Simulation summary

1. CaSbF5 (space group Cc): DFT (r2SCAN) computed Eg^dir (with SOC) 5.15 eV